Crystal; Space group; Case; Functional; Electron work function [eV]
DyRhSb; Pnma; (101) surface; r²SCAN; 3.33
BiGe4Te5; Immm; (011) surface, ending in half a plane of Te over Ge, Te and Ge; r2SCAN+rVV10; 4.51
CsK3; P63/mmc; (11-20) surface; r2SCAN+rVV10; 2.14
magnesium platinum silicide (Mg2Pt4Si3); No. 64; (101) slab; r²SCAN; 4.63
Ti3VMo; C2/m; (21-1) surface; r²SCAN; 3.41